HSE gives GeSb2Se4 (R-3m) a calculated bandgap of 0.41 eV.
HSE predicts that Mg2Zn2STe3 (#25) (on the lattice of Mg2Cd2STe3) has a calculated bandgap of 1.86 eV.
TASK predicts that Cs2RbIrO6 (#225) has a calculated bandgap of 0.95 eV.
PBEsol+D3(BJ) gives CdZn3Te2S2 (#38) a calculated bandgap of 0.42 eV.